DFT results

DFT (r2SCAN) predicts that CoAlB in Cmcm, #63 has a density of 5.32 g/cm³, an energy above competing phases of 185 meV/atom, a cohesive energy of 5.01 eV/atom and a states at Fermi level of 0.35 per eV per atom.
DFT (r2SCAN) predicts that Ta5Re3Ni4 in P4/mmm, #123 has a volume of 15 Å³ per atom.
DFT-PBEsol gives Li2PdAl in F-43m, #216 a logarithmic mean energy of the phonons that couple of 18.3 meV, a London penetration depth without defects of 31 nm, a coherence length without defects of 7688 nm and a product of λ and the phonons' mean square energy of 264 meV².
DFT-PBEsol gives TiSiGe in F222, #22 a formation energy of -0.6 eV per atom.
PET-OMAD-S (machine-learned potential) gives fluorite-type platinum dialuminide (+1.5% biaxial strain in the (110) plane) a lowest optical phonon at the zone centre (negative if imaginary) of 227.2 cm⁻¹.
DFT-PBEsol gives Na4HF3 in Pm-3m, #221 a transverse speed of sound in a polycrystal of 3.413 km/s and an elastic Debye temperature of 482.9 K.
DFT-PBE gives Sr3Tl2Ge in Cmcm, #63 a volume of 35 Å³ per atom.
DFT (r2SCAN) predicts that cobaltic fluoride in R-3c, #167 has a magnetic moment of 0.0 μB per atom.
hybrid DFT (HSE06) predicts that CaPa2N4 in Pnma, #62 has a theoretical least direct gap of 2.78 eV and a theoretical band gap with spin-orbit coupling of 2.78 eV.
DFT-PBEsol gives Mg2Hg3Te5 in Imm2, #44 a hole mass (harmonic mean over directions) of 0.096 m_e.
DFT (r2SCAN) predicts that NiCr2Se4 in C2/m has a magnetic moment of 0.0 μB per atom.
HSE06+D3 gives TlCuI2 in I-4m2 a theoretical least direct gap of 2.88 eV, a density of 7.00 g/cm³ and an energy above competing phases of 27 meV/atom.